First-principles data

| compound | symmetry | case | method | remark | result |
|---|---|---|---|---|---|
| SrNpTiO₆ | P-31c, #163 | - | r²SCAN | - | energy above hull 37 meV/atom; cohesive energy 6.35 eV/atom; density 5.86 g/cm³; formation energy with spin-orbit coupling -3.289 eV/atom |
| Sc₄NTe₃ | Cmmm, #65 | - | r²SCAN | - | calculated band gap with spin-orbit coupling 0.00 eV |
| Sc2AlGe2 | Immm | - | r²SCAN | - | volume 18.5 Å³/atom |
| Ga2GeS | I-42d | - | r²SCAN | signs depend on the cell's orientation | electrons' part of the Pockels coefficient (r63) 3.62 pm/V; electrons' part of the Pockels coefficient (r41) 3.30 pm/V |
| LaB2O4F | Pbca | - | r²SCAN | - | energy above hull 17 meV/atom; cohesive energy 6.79 eV/atom; density 4.23 g/cm³ |
| AgInGa4TeS3Se4 | Cm | - | SevenNet-0 (machine-learned potential) | - | transverse speed of sound in a polycrystal 1.675 km/s; elastic Debye temperature 188.2 K |
| SrTi2Sb2O | P4/mmm | - | r²SCAN | - | field gradient Vzz (O) -1.54 ×10²¹ V/m²; field gradient's asymmetry (O) 0.10; quadrupole coupling size (O) 0.954 MHz; highest NQR line (O) 0.286 MHz |
| BaSr₃Mg | C2/m, #12 | - | r²SCAN | - | net magnetic moment 0.03 μB/atom |
| InOCl on In2Se3-oct | - | - | r²SCAN+rVV10 with HSE06 band edges | - | electron barrier from the lower sheet into the upper 0.928 eV |
| C₁₆H₆O₁₀Ti₂ | I4₁22, #98 | at 300 kelvin | r²SCAN+rVV10 | - | median speed (heat carriers along the worst direction) 1.6 km/s |
| Zr₁₀Sn₃Bi₃ | P-62m, #189 | - | r²SCAN | - | resistivity times mean free path along worst axis 70.0 ×10⁻¹⁶ Ω m² |
| Li₂TeBr₄I₂ | I4/m, #87 | - | HSE06 | - | formation energy -0.83 eV/atom |